At the DFT-r2SCAN level, Zr3Se (Pnma) shows a plasma frequency of 2.37 eV, a r.m.s. Fermi speed of 2.71 ×10⁵ m/s, a ρλ of 25.1 ×10⁻¹⁶ Ω m², a smallest intraband plasma frequency of 2.27 eV, a highest plasma frequency ω_p in any direction of 2.54 eV and a resistivity–mean free path product along the best axis of 21.4 ×10⁻¹⁶ Ω m².